compound	symmetry	system	theory	remark	result
film of Cs<sub>2</sub>S<sub>3</sub>(110) on SnO<sub>2</sub>(110)	-	-	r2SCAN+rVV10 with HSE06 band edges	-	valence offset (film less substrate) 2.66 eV; conduction offset (film less substrate) 2.22 eV
tetragonal Al<sub>4</sub>AsInSb<sub>4</sub>	I-4	-	v2-sregTM	doubtful	electron effective mass 0.32 m_e
hexagonal Li<sub>8</sub>O<sub>6</sub>Ti	P6<sub>3</sub>cm	-	r2SCAN	-	electron effective mass 13.00 m_e
orthorhombic Al<sub>2</sub>BaCu	Cmcm	-	r2SCAN	-	superconducting gap 0.067 meV; London penetration depth 57 nm; coherence length 1300 nm; Sommerfeld coefficient with phonon enhancement 6.3 mJ/(K² mol of formula units); states of both spins at Fermi level 0.47 per eV per atom; plasma energy 4.2 eV
orthorhombic Fe<sub>4</sub>GaOs<sub>2</sub>Sn	Amm2	(010) biaxial strain, ε = +2.4%	MACE-MPA-0 (machine-learned potential)	-	volume 14 Å³/atom
BiIr4As3S4	R3, No. 146	-	MN15	-	calculated band gap 3.7 eV
tetragonal Ga<sub>2</sub>GeMgN<sub>4</sub>	I-42m	-	r2SCAN	-	refractive indices for light polarised (across c) 2.254; refractive indices for light polarised (along c) 2.287
Fm-3m Ir(100) on Fm-3m MgS(100)	-	-	r2SCAN+rVV10 with HSE06 band edges	this method failed a lab check: a barrier's change between two metals on one substrate	electron barrier 1.21 eV; hole barrier 2.62 eV
tetragonal In<sub>2</sub>Pt<sub>9</sub>V	P4/mmm	-	r2SCAN	-	states at the Fermi level 0.66 per eV per atom
FeSiO3	Pbca	-	PBE	in its own antiferromagnetic order	magnetic moment 0.0 μB/atom
monoclinic Br<sub>8</sub>MnNa<sub>2</sub>Sr	P2/m	-	r2SCAN + SOC	-	spin magnetisation 0.10 T
tetragonal Mo5Si3	I4/mcm	-	r2SCAN	-	thermal pressure at 300 K (a) 4.7 MPa/K; thermal pressure at 300 K (b) 4.7 MPa/K; thermal pressure at 300 K (c) 5.4 MPa/K